Calculated properties

crystal	space group	system	functional	formation enthalpy [eV atom⁻¹]
Ca1.8Ba0.2CuO3	Immm	randomly mixed alloy	r²SCAN	-2.37